DFT results

Calculations on MgCd2HgTe4 in P3m1 with TM yield a unit cell volume of 273.5 Å³, a number of formula units Z of 1 and a volume per atom of 34.19 Å³. Calculations on Fr2TlF5 in P4/mmm with r2SCAN yield a unit cell volume (8 atoms) of 204.9 Å³ and a volume per atom of 25.61 Å³.